Simulation summary

## CaNi₂O₅ (space group P-1)
r²SCAN+U+rVV10 results
⟨γ⟩_Wulff: 1.60 J m-2
proportion of the equilibrium particle surface occupied by the dominant facet type: 21 %
Wulff shape flatness: 1.17
elongation of the Wulff shape: 1.16
sphericity of the equilibrium crystal shape: 0.90
E_f of a 5 nm nanoparticle: -1.277 eV per atom

## Bi2Ru2O7 (space group Fd-3m)
DFT-PBEsol results
⟨γ⟩_Wulff: 1.029 J m-2
Wulff shape flatness: 1
elongation of the Wulff shape: 1
E_f of a 5 nm nanoparticle: -1.088 eV per atom